## Ti3AuIn2 in No. 123
SOGGA results
unit-cell volume (6 atoms): 105.5 Å³

## Ca5Ta4O15 in No. 165
r²SCANh results
unit-cell volume (Z = 2): 601.9 Å³

## CrMoCl6 in R-3
PBE results
unit-cell volume (hexagonal axes, Z = 3): 535.4 Å³
volume per atom: 22.31 Å³

## W2PtPd3 in No. 25
HSE12s results
unit-cell volume: 88.10 Å³
number of formula units Z: 1

## InNbO3 in R3m
r2SCAN results
unit-cell volume (hexagonal axes): 205.8 Å³
number of formula units Z: 3

## Rb2ThCl4F2 in No. 12
r²SCAN+rVV10 results
unit-cell volume (18 atoms): 487.6 Å³

## RuPt in No. 221
PET-OMAD-S (machine-learned potential) results
unit-cell volume (2 atoms): 29.06 Å³

## Mn2PtNi in Pmmm
PBEsol results
unit-cell volume: 53.09 Å³
number of formula units Z: 1

## Co5Al2In in No. 139
PBEsol results
unit-cell volume (Z = 2): 192.6 Å³

## CuZnAl4Sb5 in I-4
r2SCAN results
unit-cell volume: 590.9 Å³
number of atoms in the cell: 22

## ordered K0.5Na0.5CuTe0.5Se0.5 in No. 12
r²SCAN+D3(BJ) results
unit-cell volume: 556.7 Å³
number of atoms in the cell: 24

## YZn3 in Pm-3m
LDA results
unit-cell volume (4 atoms): 70.37 Å³